LiFeCl4 (I-4, No. 82) by PBEsol → conventional cell volume 324.0 Å³, number of formula units Z 2, volume per atom 27.00 Å³
Mn5Mo2 (I4/mmm, No. 139) by r²SCAN+rVV10 (remark: doubtful) → conventional cell volume 200.7 Å³, number of atoms in the cell 14, volume per atom 14.34 Å³
HfSnS4 (P2/m, No. 10) by r²SCAN+rVV10 → conventional cell volume (6 atoms) 137.5 Å³
TlAgPdBr5 (C2/c, No. 15) by r²SCAN+rVV10 → conventional cell volume 967.7 Å³, number of formula units Z 4
Sr7Fe2Al2Ti4As2O17 (I4/mmm, No. 139) by r2SCAN → conventional cell volume (Z = 2) 883.3 Å³
NaAlSiTe4 (I-4, No. 82) by PBEsol → conventional cell volume 474.1 Å³, number of formula units Z 2
Pb3Ga3Ge2SbO14 (P321, No. 150) by MACE-MPA-0 (machine-learned potential) → conventional cell volume 330.7 Å³, number of formula units Z 1
Sr2TmTaO6 (P21/c, No. 14) by r2SCAN → conventional cell volume (Z = 2) 276.2 Å³
GdPd2SiGe (Cmcm, No. 63) by SevenNet-0 (machine-learned potential) → conventional cell volume 363.6 Å³, number of atoms in the cell 20
Ba3Cd2Sb4 (C2/m, No. 12) by r²SCAN+rVV10 → conventional cell volume (Z = 2) 625.9 Å³, volume per atom 34.77 Å³
A15 trimolybdenum silicide by r2SCAN → conventional cell volume (Z = 2) 117.0 Å³
ordered LaMg0.5Cd0.5 (P4/mmm, No. 123) by r²SCAN+D4 → conventional cell volume 121.7 Å³, number of atoms in the cell 4
magnesium indium sulfide (P-42m, No. 111) by PET-OMat-S (machine-learned potential) → conventional cell volume 181.7 Å³, number of atoms in the cell 7
YIn(CN2)2 (Pbcn, No. 60) by r2SCAN → conventional cell volume 536.6 Å³, number of formula units Z 4
Al4SiO8 (C2/m, No. 12) by rigid-ion Morse (force field) → conventional cell volume (Z = 2) 240.1 Å³
NaAu3HfTe4 (P-43m, No. 215) by PBEsol → conventional cell volume (9 atoms) 271.1 Å³